Computed values

At the r²SCAN level, RhPtZn2 [Fm-3m, #225] shows a R(450 nm) of 46 %, a R(550 nm) of 56 %, a R(633 nm) of 56 % and a R(650 nm) of 55 %.

At the r2SCAN+rVV10 level, Ba4GaAs4 [P4_2/nmc, #137] shows a R(450 nm) of 27 %, a R(550 nm) of 28 %, a R(633 nm) of 27 % and a R(650 nm) of 26 %.

According to r²SCAN, LiAg2Al [Fm-3m, #225] has a R(450 nm) of 30 %, a R(550 nm) of 77 %, a R(633 nm) of 92 % and a R(650 nm) of 93 %.

At the r²SCAN level, Y8C4O3 [C2/m, #12] shows a R(450 nm) of 26 %, a R(550 nm) of 31 %, a R(633 nm) of 34 % and a R(650 nm) of 35 %.

At the r²SCAN level, ZrMnCu4 [F-43m, #216] shows a R(450 nm) of 52 %, a R(550 nm) of 59 %, a R(633 nm) of 57 % and a R(650 nm) of 57 %.

According to r²SCAN, Ag6Ga3Al2 [R-3m, #166] has a R(450 nm) of 79 %, a R(550 nm) of 80 %, a R(633 nm) of 78 % and a R(650 nm) of 78 %.

According to r2SCAN+U, Ba2LaFe2O7 [I4/mmm] has a R(450 nm) of 18 %, a R(550 nm) of 14 %, a R(633 nm) of 13 % and a R(650 nm) of 12 %.

At the r²SCAN level, Nb5Te [Cmmm] shows a R(450 nm) of 55 %, a R(550 nm) of 56 %, a R(633 nm) of 60 % and a R(650 nm) of 61 %.

According to r²SCAN, Sc2AgSi2 [P4/mbm] has a R(450 nm) of 48 %, a R(550 nm) of 49 %, a R(633 nm) of 47 % and a R(650 nm) of 47 %.

At the r2SCAN+rVV10 level, RbIBr3 [Pmmn, #59] shows a R(450 nm) of 41 %, a R(550 nm) of 44 %, a R(633 nm) of 45 % and a R(650 nm) of 45 %.

According to r²SCAN, PuNiAs [P6_3/mmc, #194] has a R(450 nm) of 44 %, a R(550 nm) of 45 %, a R(633 nm) of 49 % and a R(650 nm) of 49 %.

According to r2SCAN+rVV10, BaAgS5 [C2/c, #15] has a R(450 nm) of 20 %, a R(550 nm) of 17 %, a R(633 nm) of 15 % and a R(650 nm) of 14 %.

According to r²SCAN, Dy2Rh3Si5 [Ibam, #72] has a R(450 nm) of 40 %, a R(550 nm) of 41 %, a R(633 nm) of 45 % and a R(650 nm) of 46 %.

According to r²SCAN, PuMo2Si2C [P4/mmm, #123] has a R(450 nm) of 49 %, a R(550 nm) of 50 %, a R(633 nm) of 52 % and a R(650 nm) of 52 %.

At the r²SCAN level, NiGe [P6/mmm, #191] shows a R(450 nm) of 43 %, a R(550 nm) of 55 %, a R(633 nm) of 63 % and a R(650 nm) of 64 %.

At the r²SCAN level, Y2ZnSnGe [Pmmn] shows a R(450 nm) of 44 %, a R(550 nm) of 51 %, a R(633 nm) of 52 % and a R(650 nm) of 53 %.

According to r²SCAN, Rh2PdSb [I4/mmm] has a R(450 nm) of 57 %, a R(550 nm) of 58 %, a R(633 nm) of 62 % and a R(650 nm) of 62 %.

According to r²SCAN, Cu3Sn [I4/mmm, #139] has a R(450 nm) of 62 %, a R(550 nm) of 63 %, a R(633 nm) of 71 % and a R(650 nm) of 72 %.

At the r²SCAN level, Mn6Ni16Si7 G-phase shows a R(450 nm) of 53 %, a R(550 nm) of 55 %, a R(633 nm) of 57 % and a R(650 nm) of 57 %.

At the r2SCAN+rVV10 level, SrCoSi [P4/nmm] shows a R(450 nm) of 30 %, a R(550 nm) of 41 %, a R(633 nm) of 46 % and a R(650 nm) of 48 %.

At the r²SCAN level, CaLa3Sn12 [P4/mmm, #123] shows a R(450 nm) of 68 %, a R(550 nm) of 73 %, a R(633 nm) of 75 % and a R(650 nm) of 76 %.

At the r2SCAN+U level, NdNiO2 [P4/mmm] shows a R(450 nm) of 22 %, a R(550 nm) of 19 %, a R(633 nm) of 16 % and a R(650 nm) of 16 %.

At the r²SCAN level, SrZrTiIr2 [I-4m2, #119] shows a R(450 nm) of 44 %, a R(550 nm) of 44 %, a R(633 nm) of 45 % and a R(650 nm) of 46 %.

According to r2SCAN+rVV10, La4Bi2Te [I-42d, #122] has a R(450 nm) of 33 %, a R(550 nm) of 31 %, a R(633 nm) of 24 % and a R(650 nm) of 26 %.

At the r²SCAN level, Y3Zn4Ga4 [Immm, #71] shows a R(450 nm) of 42 %, a R(550 nm) of 40 %, a R(633 nm) of 48 % and a R(650 nm) of 50 %.

At the r²SCAN level, CaMg2Au2 [I4/mmm, #139] shows a R(450 nm) of 71 %, a R(550 nm) of 77 %, a R(633 nm) of 73 % and a R(650 nm) of 72 %.

At the r²SCAN level, Mg2GaSn [P4/mmm] shows a R(450 nm) of 75 %, a R(550 nm) of 75 %, a R(633 nm) of 67 % and a R(650 nm) of 67 %.

At the r²SCAN level, LaPt2Cu [R-3m] shows a R(450 nm) of 50 %, a R(550 nm) of 59 %, a R(633 nm) of 52 % and a R(650 nm) of 50 %.

According to r²SCAN, ScHfRu [Amm2, #38] has a R(450 nm) of 48 %, a R(550 nm) of 50 %, a R(633 nm) of 55 % and a R(650 nm) of 55 %.

At the r²SCAN level, Ni5ZnTe [P4/mmm, #123] shows a R(450 nm) of 55 %, a R(550 nm) of 66 %, a R(633 nm) of 69 % and a R(650 nm) of 69 %.

According to r2SCAN+rVV10, TiTeSe [P3m1] has a R(450 nm) of 32 %, a R(550 nm) of 36 %, a R(633 nm) of 36 % and a R(650 nm) of 37 %.

According to r²SCAN, MoPd2Ag [P4/mmm] has a R(450 nm) of 61 %, a R(550 nm) of 58 %, a R(633 nm) of 59 % and a R(650 nm) of 58 %.